Compound & Symmetry & Case & Method & Result \\
\hline
thallium manganese vanadium selenide (Tl2MnV2Se6) & C2/m, monoclinic & - & r2SCAN+rVV10 & Js 0.31 T; spin polarization ratio at the Fermi level 95 % \\
GeNb2O6 & C2/c, monoclinic & Li incorporated on the Ge sublattice (Li_Ge) & r2SCAN, against HSE06's band edges & donor depth below Ec 1.96 eV; acceptor ionization energy 0.77 eV; depth of the defect's deepest level from the nearer band edge 0.77 eV \\
AuBe12 intermetallic & I4/mmm, tetragonal & (110)-oriented surface, terminated by 2 Be, with 2 Be and 2 Be beneath & r2SCAN & vacuum work function 4.3 eV \\
Sb4Se4Br3Cl & Cm & - & r2SCAN+D3(BJ) & lowest ω_opt(Γ) (< 0 if imaginary) 20.66 1/cm \\